Computed values

Crystal & Space group & Functional & Remark & Onset of direct absorption at 1 per μm [eV] & Calculated onset above band gap [eV] & Onset of direct absorption at 10 per μm [eV] & Direct absorption at 589 nm [per μm] & Efficiency of an ideal solar cell 0.5 μm thick by direct absorption [%] \\
\hline
rhombohedral K$_7$PbBi$_2$B$_{15}$O$_{30}$ & R32 & r²SCAN shifted to the HSE06 gap & - & 5.37 & 0.84 & 5.77 & 0.00 & 0.0 \\
beta-CdP$_2$O$_6$ & - & r²SCAN shifted to the HSE06 gap & - & 6.33 & 0.54 & 7.45 & 0.00 & 0.0 \\
ErFe3(BO3)4 & R32 & r²SCAN+U shifted to the HSE06 gap & 4f levels left out & 3.91 & 0.11 & 4.12 & 0.00 & 0.1 \\
monoclinic C$_{14}$H$_{14}$CdN$_6$O$_3$S$_2$ & C2/c & r²SCAN+rVV10 shifted to the HSE06 gap & - & 4.04 & 0.04 & 4.79 & 0.00 & 0.0 \\
triclinic C$_3$H$_4$ON$_2$S & P$\bar{1}$ & r²SCAN+rVV10 shifted to the HSE06 gap & - & 3.91 & 0.11 & 3.99 & 0.00 & 0.1 \\
MnScF5 & C2/c & r²SCAN+U shifted to the HSE06 gap & - & 5.93 & 0.08 & 6.04 & 0.00 & 0.0 \\
triclinic Ca$_3$Si$_3$O$_8$(OH)$_2$ & P$\bar{1}$ & r²SCAN shifted to the HSE06 gap & - & 7.34 & 0.71 & 8.25 & 0.00 & 0.0 \\
RbGd(SO4)2 & P2/c & r²SCAN shifted to the HSE06 gap & - & 7.59 & 0.03 & 9.35 & 0.00 & 0.0 \\
monoclinic Ge$_2$BrCl$_3$ & C2/m & r²SCAN+rVV10 shifted to the HSE06 gap & - & 3.69 & 0.26 & 4.46 & 0.00 & 0.6 \\
K2Pa(PO4)2 & P-3 & r²SCAN shifted to the HSE06 gap & - & 5.08 & 1.73 & 5.32 & 0.00 & 0.2 \\
trigonal RbCaRhCl$_6$ & P312 & r²SCAN+rVV10 shifted to the HSE06 gap & - & 3.73 & 0.06 & 3.83 & 0.00 & 0.5 \\
monoclinic C$_{12}$H$_{24}$CaCl$_2$N$_6$O$_7$ & C2 & r²SCAN+rVV10 shifted to the HSE06 gap & - & 5.85 & 0.05 & 5.85 & 0.00 & 0.0 \\
PtSnF6 & C2/m & r²SCAN+rVV10 shifted to the HSE06 gap & - & 3.50 & 0.04 & 6.88 & 0.00 & 1.1 \\
C17H26N2O9 & P1 & r²SCAN+rVV10 shifted to the HSE06 gap & - & 5.89 & 0.04 & 6.92 & 0.00 & 0.0 \\
monoclinic CrHCl$_4$ & C2/c & r²SCAN+U+rVV10 shifted to the HSE06 gap & - & 4.12 & 0.02 & 4.61 & 0.00 & 0.0 \\
orthorhombic Cs$_3$PO$_4$ & Pnma & r²SCAN shifted to the HSE06 gap & - & 5.83 & 0.64 & 6.85 & 0.00 & 0.0 \\
trigonal NaLaEuF$_6$ & P3 & r²SCAN shifted to the HSE06 gap & - & 3.24 & 0.02 & 3.29 & 0.00 & 1.9 \\
Rb3VO2S2 & Fmm2 & r²SCAN+rVV10 shifted to the HSE06 gap & - & 3.32 & 0.06 & 3.46 & 0.00 & 2.1 \\
C6H6LiNO4 & P21/c & r²SCAN+rVV10 shifted to the HSE06 gap & - & 3.95 & 0.13 & 4.02 & 0.00 & 0.0 \\
monoclinic BaAgMgF$_7$ & P2$_1$/c & r²SCAN shifted to the HSE06 gap & - & 2.90 & 0.01 & 3.08 & 0.00 & 4.6 \\
Ba3GeO5 & R3m & r²SCAN shifted to the HSE06 gap & - & 4.48 & 0.23 & 5.52 & 0.00 & 0.0 \\
BaAsO3 & P1 & r²SCAN shifted to the HSE06 gap & - & 5.13 & 0.20 & 5.34 & 0.00 & 0.0 \\
hexagonal LiTlSeO$_4$ & P6$_3$ & r²SCAN shifted to the HSE06 gap & - & 5.49 & 0.10 & 5.57 & 0.00 & 0.0 \\
Cs2CoBr4 & P21/m & r²SCAN+U+rVV10 shifted to the HSE06 gap & - & 4.30 & 0.06 & 4.44 & 0.00 & 0.0 \\
K$_2$RbSeF & P4/mmm, No. 123 & r²SCAN+rVV10 shifted to the HSE06 gap & - & 3.18 & 0.05 & 4.13 & 0.00 & 2.8 \\
monoclinic C$_{10}$H$_{10}$Cl$_2$N$_2$ & C2/c & r²SCAN+rVV10 shifted to the HSE06 gap & - & 2.98 & 0.02 & 3.09 & 0.00 & 4.7 \\
orthorhombic CsNaAg$_2$Cl$_4$ & I222 & r²SCAN+rVV10 shifted to the HSE06 gap & - & 4.23 & 0.98 & 4.83 & 0.00 & 0.0 \\
monoclinic Na$_3$LiSn$_2$O$_6$ & C2/m & r²SCAN shifted to the HSE06 gap & - & 4.84 & 0.25 & 5.28 & 0.00 & 0.0 \\
Cs2TlCa2F7 & I4/mmm & r²SCAN shifted to the HSE06 gap with spin–orbit coupling & - & 6.01 & 0.00 & 6.08 & 0.00 & 0.0 \\
CsTaCl2F4 & P42/mcm & r²SCAN shifted to the HSE06 gap & - & 5.80 & 0.05 & 5.83 & 0.00 & 0.0 \\
Rb3FeBr5 & Ibam & r²SCAN+U+rVV10 shifted to the HSE06 gap & - & 3.81 & 0.23 & 5.13 & 0.00 & 0.2 \\
trigonal CsSc$_3$(SeO$_3$)$_2$F$_6$ & P$\bar{3}$m1 & r²SCAN shifted to the HSE06 gap & - & 6.12 & 0.07 & 6.31 & 0.00 & 0.0 \\